ordered ScHf₀.₅Zr₀.₅P₂ (P2/m, #10) by r²SCAN => electronic DOS at the Fermi energy 0.37 per eV per atom
cesium tin chloride (Cs₃Sn₄Cl₁₂) (Im3̄m, #229) by r2SCAN+rVV10 => electronic DOS at the Fermi energy 0.12 per eV per atom
LaIr₂Al₅ intermetallic (Immm, #71) by r²SCAN => electronic DOS at the Fermi energy 0.42 per eV per atom
WFe₄Rh intermetallic (F4̄3m, #216) by r²SCAN => electronic DOS at the Fermi energy 0.61 per eV per atom
yttrium rhodium carbide (Y₈Rh₅C₁₂) (C2/m, #12) by r²SCAN => electronic DOS at the Fermi energy 0.20 per eV per atom
platinum gallium antimonide (PtGaSb) (F4̄3m, #216) by r²SCAN => electronic DOS at the Fermi energy 0.31 per eV per atom
Sr₂Pd₄Zn₃Ga intermetallic (P4̄m2, #115) by r²SCAN => electronic DOS at the Fermi energy 0.41 per eV per atom
zirconium copper arsenide (ZrCuAs₂) (P4/nmm, #129) by r²SCAN => electronic DOS at the Fermi energy 0.44 per eV per atom
IrTeSe₄ (C2/m, #12) by r2SCAN+rVV10 => electronic DOS at the Fermi energy 0.36 per eV per atom
cesium rubidium thallium fluoride (Cs₃RbTl₂F₉) (P3̄m1, #164) by r²SCAN => electronic DOS at the Fermi energy 0.12 per eV per atom
ordered Hf₀.₂₅Zr₀.₇₅Mo₂ (R3m, #160) by r²SCAN => electronic DOS at the Fermi energy 0.52 per eV per atom
lanthanum vanadium germanide (LaVGe) (P4/nmm, #129) by r²SCAN => electronic DOS at the Fermi energy 0.66 per eV per atom
Mg₈In₃Sn₂ intermetallic (Cmmm, #65) by r²SCAN => electronic DOS at the Fermi energy 0.25 per eV per atom
Y2Pt2BiSb (Pm) by r²SCAN => electronic DOS at the Fermi energy 0.003 per eV per atom
samarium cobalt boride (Sm₂Co₅B₂) (Cmcm, #63) by r²SCAN => electronic DOS at the Fermi energy 0.56 per eV per atom
Mn₂CoNi₂PtAl₂ (P4̄m2, #115) by r²SCAN => electronic DOS at the Fermi energy 0.26 per eV per atom